Li2TaO3 (No. 12); HSE06+SOC; intrinsic thermopower along the most conductive direction at 900 K: -113 uV/K; zero-doping Seebeck coefficient at 900 K in the second most conductive principal direction: 703 uV/K; thermopower S at 900 K (undoped, direction of third-highest electrical conductivity): -588 uV/K
a-CoZrB (atomic ratio Co:Zr:B = 86:7:7); r2SCAN (remark: a learned potential made the glass; this method failed its lab check); phonon contribution to the thermal conductivity at 300 K: 0.91 W/m-K
Zr2SnSb3 (P-4m2); r2SCAN; Zr 4d contribution to N(EF) in states per eV per Zr atom: 0.46; Sn 5s contribution to N(EF) in states per eV per Sn atom: 0.041; Sn 5p contribution to N(EF) in states per eV per Sn atom: 0.16; Sb 5s contribution to N(EF) in states per eV per Sb atom: 0.022; Sb 5p contribution to N(EF) in states per eV per Sb atom: 0.23
Ta7C8 (No. 225), no spin; r2SCAN; ρ: 12.95 g/cm^3; cohesive energy per atom: 8.21 eV per atom; total DOS at the Fermi energy: 0.197 per eV per atom
TiSn (No. 194); PET-OMAD-S (machine-learned potential) (remark: without LO-TO splitting); highest-frequency Γ mode without LO–TO splitting: 273 cm^-1
NpTaO6 (No. 12); r²SCAN shifted to the HSE06 gap; refractive index nearly perpendicular to (100) at a wavelength of 589 nm: 2.54; n at 589 nm along the indicatrix axis 4° from the crystallographic c axis: 2.56; refractive index at 589 nm for light polarized along b: 2.57
Sc4GeTe4 (No. 12); r²SCAN+rVV10; ε2^inter(3 eV): 10; ε2^inter(5 eV): 6.9
Au3AgIn2 (No. 156); optB88-vdW (remark: doubtful: it includes the strain energy of another functional's geometry); formation energy: 0.05 eV per atom
K2LiRhF6 (No. 225); r2SCAN; lowest photon energy hν with α ≥ 10 μm⁻¹: 5.737 eV; reflectance (589 nm): 5.756 %; refractive index at 589 nm: 1.631; optical extinction coefficient at a wavelength of 589 nm: 0.000; refractive index at 193 nm: 1.733; optical extinction coefficient at a wavelength of 193 nm: 0.496
Na2LiGaAs2 (No. 64); r²SCAN shifted to the HSE06 gap; calculated offset of the absorption onset above the band gap: 0.12 eV; absorption threshold for vertical transitions at α = 10 μm⁻¹: 2.37 eV; direct contribution to the absorption coefficient at 589 nm: 4.9 per μm; ideal solar cell efficiency η (thickness L = 0.5 μm, direct absorption): 27.4 %
RbMg2Cd2Sb3 (Pmmm); r²SCAN+rVV10; mean Bader effective charge QB of Rb: 0.80 e; mean Bader effective charge QB of Mg: 1.56 e; mean Bader effective charge QB of Cd: 0.19 e; mean Bader effective charge QB of Sb: -1.43 e
Ag2TiV2S6 (No. 12); r2SCAN; largest sphere-integrated spin magnetic moment: 1.63 μ_B
Mg3Sc2Fe (P4/mmm); r2SCAN; minimum optical phonon frequency ω_min at the Γ point (imaginary modes negative): 106.4 cm^-1
Ba2MgCdZn2Se6 (C2/m), -1.6% biaxial strain in the (010) plane; r2SCAN; minimum optical phonon frequency ω_min at the Γ point (imaginary modes negative): 42.84 cm^-1; one-third of the trace of the high-frequency dielectric tensor: 6.128; n_avg (long-wavelength limit, mean over directions): 2.475
TlCu5V3O13 (No. 2); r2SCAN; valence-band hole effective mass at an angle of 2° to a: 6.0 m₀; hole band mass in a direction inclined at 5° to [001]: 39 m₀
Co(C4H6N8)(N3)2(010) slab (No. 2), terminated by 3 N (out of CH2N4), with Co, 2 N, CH2N4 and N beneath, from the bulk band edges; HSE06; VBM depth below vacuum: 6.69 eV